DFT results

Task: estimate the r2SCAN meta-GGA result for Ba2NiRhIn6 in R-3m, rhombohedral.
Answer: elastic constant C11 98.5 GPa, elastic constant C12 40.3 GPa, elastic constant C13 43.4 GPa, elastic constant C33 87.1 GPa, elastic constant C44 43.2 GPa and elastic constant C14 -15.8 GPa

Task: estimate the r2SCAN+D4 result for cristobalite-type PNO in I212121, orthorhombic (uniaxial strain ∥ [100]: -0.8%).
Answer: frequency of the lowest Γ-point optical mode (negative values denote imaginary frequencies) 237.7 cm-1, average electronic part of the relative permittivity 3.081 and static refractive index n(0) averaged over directions 1.755

Q: What does r2SCAN meta-GGA give for Zn2SnSiAs4 in I-42m (at 300 K)?
A: The cubic-to-harmonic force ratio in percent at classical thermal displacements is 17, the percent of heat-carrying phonon scattering due to four-phonon processes is 10 and the off-diagonal contribution to lattice thermal conductivity in percent is 1.

Q: What does r2SCAN meta-GGA give for Sc2SbS in R3m, rhombohedral?
A: The atomic volume is 21.4 Å³/atom.

Q: What does r2SCAN meta-GGA give for Pd6Ge2Sb in P-62m?
A: The Drude plasma energy ħΩ_p is 4.16 eV, the √⟨v_F²⟩ is 7.84 ×10⁵ m/s, the interconnect figure of merit ρλ is 23.7 ×10⁻¹⁶ Ω m², the smallest intraband plasma frequency is 4.08 eV, the plasma frequency along the direction where it is highest is 4.31 eV and the ρλ product along the best axis is 23.2 ×10⁻¹⁶ Ω m².

Q: What does r2SCAN meta-GGA give for Co3RuGa4 in Pmmm, orthorhombic?
A: The incompressibility is 179 GPa.

Task: estimate the r2SCAN meta-GGA result for the (310) face of usovite (Ba2CaMgAl2F14).
Answer: specific surface energy 0.47 J/m²

Q: What does r2SCAN meta-GGA give for Ca2Ir2ZnAl3 in Cm, monoclinic?
A: The nearest-neighbour bond length d(Ir–Al) is 2.49 Å, the nearest-neighbour bond length d(Ir–Zn) is 2.57 Å and the nearest-neighbour bond length d(Ca–Ir) is 2.90 Å.

Task: estimate the HSE06 hybrid DFT result for substitutional N on the O site in beta-lutetium pyrosilicate (direct coordinates 0 0 0.5, Wyckoff symbol 2c).
Answer: E(+/0) - E_VBM 1.39 eV, E_CBM - E(+/0) 5.15 eV, E(0/-) - E_VBM 2.87 eV and E_CBM - E(0/-) 3.67 eV

Task: estimate the r2SCAN with HSE06 band edges result for an O vacancy defect in In12Ga4Ir2O15 in Pnn2, orthorhombic (direct coordinates 0.2 0.56 0.23, Wyckoff symbol 4c) (remark: By its imaginary polar vibration the perfect crystal would distort at 0 K, and these numbers are for the undistorted form).
Answer: no-phonon line energy for hole trapping by the defect in charge state 0 1.35 eV, Franck–Condon shift for hole capture at charge 0 0.87 eV, mean phonon energy Eph for capture of a hole by the 0 charge state 32 meV, Huang–Rhys factor (lower bound) for hole capture in the 0 charge state 26.7 and ΔEb (classical, nonradiative hole capture, q = 0) 0.07 eV

Task: estimate the DFT (PBEsol) result for CsKNa2Te2 in P-3m1, trigonal.
Answer: frequency of the lowest Γ-point optical mode (negative values denote imaginary frequencies) 42.77 cm-1, average electronic part of the relative permittivity 4.441 and static refractive index n(0) averaged over directions 2.107

Task: estimate the r2SCAN+rVV10 result for (NH4)2TiP4O13 in P-1, triclinic.
Answer: elastic constant C11 97.5 GPa, elastic constant C12 19.7 GPa, elastic constant C13 17.6 GPa, elastic constant C22 84.5 GPa, elastic constant C23 9.6 GPa and elastic constant C33 40.8 GPa

Q: What does r2SCAN+rVV10 give for hexagonal C(0001) on AlInN2(010) [wurtzite (10-10)] (remark: this method failed a lab check: work of separation)?
A: The W_sep is 0.458 J/m².

Task: estimate the r2SCAN meta-GGA result for Cu3VSeS3 in R3m, rhombohedral.
Answer: max. polar LO freq. 454 cm-1

Q: What does DFT-LDA give for LaPt4Au8 in I4/mmm, tetragonal?
A: The mean density of states in a window of roughly ±0.4 eV centred on EF is 0.447 states/eV per atom.

Task: estimate the r2SCAN meta-GGA result for CaPd4ZnSn2 in R-3m, rhombohedral.
Answer: interband part of Im ε(ω) at a photon energy of 0.5 eV 33, interband part of Im ε(ω) at a photon energy of 0.75 eV 17, interband part of Im ε(ω) at a photon energy of 1 eV 16, interband part of Im ε(ω) at a photon energy of 1.25 eV 12, interband part of Im ε(ω) at a photon energy of 1.5 eV 9.5 and interband part of Im ε(ω) at a photon energy of 2 eV 7.6

Q: What does r2SCAN+SOC give for Cu2CdSnSe2S2 in Fmm2, orthorhombic (remark: The undoped crystal's own electrons and holes change the coefficient by 10 μV/K or more up to 10¹⁸ per cm³ at 300 K, up to 10¹⁹ at 600 K and up to 10²⁰ at 900 K, and the second set's often at heavier doping and lower temperature too. Those values, of which some even have their sign reversed, hang on the gap, and on giving electrons and holes the same relaxation time. r2SCAN usually makes a gap too narrow. HSE06 gives these bands a gap of 0.82 eV)?
A: The intrinsic σ/τ along c at room temperature is 0.055 ×10¹⁸ per Ω m s, the intrinsic σ/τ along c at 600 K is 0.73 ×10¹⁸ per Ω m s and the intrinsic σ/τ along c at 900 K is 2.1 ×10¹⁸ per Ω m s.

Q: What does r2SCAN meta-GGA give for BiGa2BO6 in C2/c, monoclinic?
A: The principal component of the electric field gradient at the bismuth site is -24.9 ×10²¹ V/m², the EFG asymmetry parameter η at the Bi site is 0.95, the abs(CQ) for Bi is 254 MHz, the highest pure quadrupole resonance frequency of bismuth is 39.1 MHz, the principal component of the electric field gradient at the gallium site is 9.09 ×10²¹ V/m² and the EFG asymmetry parameter η at the Ga site is 0.23.

Task: estimate the r2SCAN meta-GGA result for Sc6GeSb2Te3 in C2/m, monoclinic.
Answer: atomic volume 24.9 Å³/atom

Q: What does r2SCAN+rVV10 give for AlSbO3 in P212121?
A: The elastic constant C44 is 15.7 GPa, the elastic constant C55 is 32.1 GPa and the elastic constant C66 is 29.9 GPa.

Task: estimate the r2SCAN meta-GGA result for IrPt4 in I4/m, tetragonal.
Answer: CIELAB lightness L* 90, CIELAB a* 0.00, CIELAB b* (+ yellow, − blue) 2 and CIELAB chroma C* 2

Q: What does r2SCAN meta-GGA give for ScPd2 in Pnma, orthorhombic?
A: The CIELAB lightness L* is 74, the CIELAB a* is 1, the CIELAB b* (+ yellow, − blue) is 3 and the CIELAB chroma C* is 3.

Task: estimate the r2SCAN+SOC result for RbTlO2 in R-3m, rhombohedral (remark: The undoped crystal's own electrons and holes change the coefficient by 10 μV/K or more up to 10¹⁸ per cm³ at 900 K, and the second set's often at heavier doping and lower temperature too. Those values hang on the gap, and on giving electrons and holes the same relaxation time. r2SCAN usually makes a gap too narrow. HSE06 gives these bands a gap of 2.02 eV).
Answer: thermopower of the undoped material at 900 K assuming DOS-proportional scattering -643 μV/K

Q: What does r2SCAN+rVV10 give for Sr2TiO4(001) on Sr2Ta2O7(010)?
A: The W_sep is 1.23 J/m², the shortest interatomic distance across the interface is 2.45 Å and the dipole potential step across the interface is -1.17 eV.